compound	space group	theory	remark	result
In$_{4}$As$_{3}$P	Cm, no. 8	PET-MAD-S 1.6 (machine-learned potential)	-	unit-cell volume 443.5 Å³; number of formula units Z 2; volume per atom 27.72 Å³
In$_{3}$B$_{2}$As$_{5}$	R3m, no. 160	DFT-LDA	-	unit-cell volume (hexagonal axes, Z = 3) 648.8 Å³
Sc$_{4}$TiCu$_{5}$	P4/mmm, no. 123	r2SCAN meta-GGA	-	unit-cell volume (Z = 1) 164.1 Å³
Sn$_{3}$Pb$_{3}$Se$_{5}$Te	P3m1, no. 156	SevenNet-l3i5 (machine-learned potential)	-	unit-cell volume 356.7 Å³; number of formula units Z 1
HgCdZn$_{2}$Se$_{4}$	Pmm2, no. 25	PET-OMat-S (machine-learned potential)	-	unit-cell volume 214.7 Å³; number of formula units Z 1
tetragonal potassium niobium oxide	-	DFT (PBEsol)	-	unit-cell volume (Z = 1) 64.08 Å³
Hf$_{3}$Sc$_{2}$Zn	P4/mmm, no. 123	HSE06 hybrid DFT	-	unit-cell volume 130.9 Å³; number of formula units Z 1; volume per atom 21.82 Å³
ordered CuTe$_{0.75}$S$_{0.25}$	Pmm2, no. 25	r2SCAN+rVV10	-	unit-cell volume (8 atoms) 168.2 Å³
SrLaIr$_{2}$Ge$_{4}$	Amm2, no. 38	r2SCAN meta-GGA	-	unit-cell volume 337.0 Å³; number of formula units Z 2; volume per atom 21.06 Å³
CaCu$_{2}$Sn$_{2}$	C2/m, no. 12	r2SCAN meta-GGA	-	unit-cell volume (10 atoms) 211.2 Å³
Sn2CdO3	P21/m	rev-vdW-DF2	doubtful: two programs disagree under rev-vdW-DF2	unit-cell volume (Z = 2) 214.1 Å³
In$_{6}$AsP$_{2}$Sb$_{3}$	C2/m, no. 12	BEEF-vdW	-	unit-cell volume 627.9 Å³; number of atoms in the cell 24; volume per atom 26.16 Å³
BiTiO$_{3}$	R$\bar{3}$c, no. 167	vdW-DF3-opt2	-	unit-cell volume (hexagonal axes) 363.2 Å³; number of atoms in the cell 30; volume per atom 12.11 Å³
Na$_{2}$LiTaO$_{4}$	Cm, no. 8	SevenNet-l3i5 (machine-learned potential)	-	unit-cell volume (16 atoms) 188.6 Å³
BaLa2Ir	R3m	MACE-MPA-0 (machine-learned potential)	-	unit-cell volume (hexagonal axes) 489.7 Å³; number of atoms in the cell 12
Sn$_{3}$Ge$_{12}$Pb	P3m1, no. 156	DFT (PBEsol)	-	unit-cell volume 416.3 Å³; number of atoms in the cell 16; volume per atom 26.02 Å³
Cs$_{2}$GaH$_{3}$	Cmcm, no. 63	HSEsol	-	unit-cell volume 603.1 Å³; number of formula units Z 4
Hf3ScAs2	P-4m2	MS-B86bl	-	unit-cell volume (6 atoms) 113.1 Å³
In6AlAs6Bi	R3m	DFT (PBEsol)	-	unit-cell volume (hexagonal axes) 1203 Å³; number of atoms in the cell 42; volume per atom 28.65 Å³
BaAu$_{2}$GeS$_{2}$Se$_{2}$	P2$_{1}$2$_{1}$2, no. 18	r2SCAN meta-GGA	-	unit-cell volume 430.2 Å³; number of formula units Z 2
NaLaZn$_{2}$O$_{4}$	P2$_{1}$/c, no. 14	r2SCAN meta-GGA	-	unit-cell volume 408.6 Å³; number of atoms in the cell 32
CrVO4-type PVO$_{4}$	Cmcm, no. 63	DFT (PBEsol)	-	unit-cell volume (24 atoms) 255.3 Å³
CuNiO$_{2}$	I4$_{1}$22, no. 98	DFT (PBEsol)	-	unit-cell volume (Z = 4) 161.8 Å³; volume per atom 10.11 Å³
Au$_{3}$Cu$_{3}$Sn$_{2}$	Amm2, no. 38	r2SCAN meta-GGA	-	unit-cell volume (16 atoms) 272.3 Å³; volume per atom 17.02 Å³